DFT (PBEsol) predicts that rhombohedral NaLa₂Si₂SBr (R3m, #160) has a density ρ of 4.64 g/cm3, an energy relative to competing phases of 77 meV/atom and a N(E_F) of 0.28 per eV per atom.
DFT (PBEsol) gives TiVGe (P-62m) a density ρ of 6.443 g/cm3, a ⟨d_NN⟩ of 2.530 Å, a lattice parameter a of 6.724 Å, a lattice parameter c of 3.386 Å and an avg. NN distance at the V site (12 neighbors) of 2.773 Å.